| Compound | Space group | Method | Result |
|---|---|---|---|
| SrAg2Pt | Cmcm | LDA | formation energy from the elements -0.34 eV per atom |
| AgZn2In | Cm | r²SCAN | σ_abs/V for a small spherical nanoparticle in water at λ = 400–700 nm 7.0 μm²/μm³; σ_abs/V for a small spherical nanoparticle in water at λ = 700–1350 nm 2.6 μm²/μm³ |